DFT results

Crystal	Space group	System	Method	Lowest zone-center optical phonon frequency (negative if imaginary) [cm-1]
Ag3IrSr4	R-3m	-	HISS	42.95
Be3MgSeTe3	R3m	-0.8% uniaxial strain along [0001]	PET-OMat-S (machine-learned potential)	36.53